Simulation summary

HISS run on Ni2Pd13(100) surface (P-1), 9.3 Å film (remark: doubtful: it includes the strain energy of another functional's geometry) finished: E_surf = 1.50 J m-2
r2SCAN meta-GGA run on Sr3Ta2O8 (C2/c), (110) surface finished: E_surf = 0.61 J m-2
r2SCAN meta-GGA run on SnRuMn2(112) surface (I-4m2), SnRuMn2 termination above SnRuMn2 finished: E_surf = 1.29 J m-2
r2SCAN+rVV10 run on LiMnAs (F-43m), (331) surface finished: E_surf = 0.90 J m-2
r2SCAN meta-GGA run on Co2FeMn(100) surface (P4/mmm) finished: E_surf = 2.61 J m-2
HSE06 hybrid DFT run on Al5PAsSb3(010) surface (Imm2), 4.2 Å film finished: E_surf = 0.56 J m-2
r2SCAN+rVV10 run on SnAg2TeS2(010) surface (Cmc21) finished: E_surf = 0.35 J m-2
r2SCAN meta-GGA run on pyrochlore Ti2Y2O7(111) surface (remark: may be polar) finished: E_surf = 1.45 J m-2
r2SCAN meta-GGA run on Ag2SiO3(011) surface (P212121), a half-occupied layer of Ag termination above Ag finished: E_surf = 0.71 J m-2
r2SCAN meta-GGA run on K3CO3F(10-14) surface (R-3c), K termination above O finished: E_surf = 0.32 J m-2
r2SCAN meta-GGA run on AlNiCo3Si3(110) surface (P1), no spin finished: E_surf = 2.12 J m-2
r2SCAN+rVV10 run on In2KCsSb8(013) surface (Pmn21) (remark: may be polar) finished: E_surf = 0.52 J m-2